{"formula": "CH3CoNa3O7P2", "sg": "P21/m", "xc": "r2SCAN+rVV10", "elastic constant (C46) [GPa]": 0.1}
{"formula": "monoclinic ordered K₀.₅Na₀.₅FeCl₄", "sg": "C2/m, monoclinic", "xc": "r2SCAN+U+rVV10", "mean spins with what they induce (Fe) [μB]": 5}
{"formula": "tetragonal HfZrON₂", "sg": "I4mm, tetragonal", "xc": "DFT (r2SCAN)", "rms displacement at 298 K (Hf, c) [Å]": 0.069, "rms displacement at 298 K (Hf, perpendicular to c) [Å]": 0.063, "rms displacement at 298 K (Zr, c) [Å]": 0.070, "rms displacement at 298 K (Zr, perpendicular to c) [Å]": 0.064, "rms displacement at 298 K (O, c) [Å]": 0.076, "rms displacement at 298 K (O, perpendicular to c) [Å]": 0.141}
{"formula": "CdZnS2", "sg": "Cm", "xc": "hybrid DFT (HSE06)", "electronic permittivity": 5.19, "refractive index": 2.28, "birefringence": 0.021, "reflectance below the gap": 0.152, "electronic polarisability [Å³ per formula unit]": 12.4}
{"formula": "tetragonal NbZn₂Ga", "sg": "P4/mmm, tetragonal", "xc": "DFT (r2SCAN)", "field gradient Vzz (Nb) [×10²¹ V/m²]": -1.54, "field gradient's asymmetry (Nb)": 0.00, "quadrupole coupling size (Nb) [MHz]": 11.9, "highest NQR line (Nb) [MHz]": 1.98, "field gradient Vzz (Zn) [×10²¹ V/m²]": 6.28, "field gradient's asymmetry (Zn)": 0.39}
{"formula": "tetragonal manganese diantimonide (MnSb₂)", "sg": "I4/mcm, tetragonal", "xc": "DFT (LDA)", "lowest optical phonon at the zone centre (negative if imaginary) [cm⁻¹]": 89.68}
{"formula": "monoclinic IrCuZn₃", "sg": "C2/m, monoclinic", "xc": "DFT (r2SCAN)", "formation energy [eV/atom]": -0.17}
{"formula": "TiReSeTe3", "sg": "P3m1", "case": "on the lattice of TiZrSeTe3", "xc": "PBEsol+DMFT", "largest lasting moment of a d shell in the paramagnet [μB]": 0.153, "largest instantaneous moment of a d shell [μB]": 1.521, "mass enhancement of the quasiparticles": 1.056}
{"formula": "orthorhombic MoCuAl₂", "sg": "Cmmm, orthorhombic", "case": "neutral Al vacancy defect (Vac_Al), 32-atom cell, from the pure elements", "xc": "MACE-MPA-0 (machine-learned potential)", "formation energy [eV]": 2.26}
{"formula": "orthorhombic Zr₂IrSi₂", "sg": "Immm, orthorhombic", "xc": "DFT (r2SCAN)", "field gradient Vzz (Zr) [×10²¹ V/m²]": -0.68, "field gradient's asymmetry (Zr)": 0.52, "quadrupole coupling size (Zr) [MHz]": 2.91, "highest NQR line (Zr) [MHz]": 0.833, "field gradient Vzz (Si) [×10²¹ V/m²]": 2.45}
{"formula": "Sr2MgZn", "sg": "P4/mmm", "xc": "hybrid DFT (HSE06)", "density of states within about 0.2 eV of the Fermi level [states/eV per atom]": 0.680, "mean Fermi velocity [10⁵ m/s]": 4.298, "shear modulus (Hill average) [GPa]": 13.64, "Young's modulus (Hill average) [GPa]": 33.68, "elastic constant C11 [GPa]": 37.91, "elastic constant C12 [GPa]": 10.73}
{"formula": "hexagonal Mn₃Pd₂Au₃", "sg": "P6̄2m, hexagonal", "xc": "DFT (r2SCAN)", "largest spin moment within a sphere [μB]": 4.16}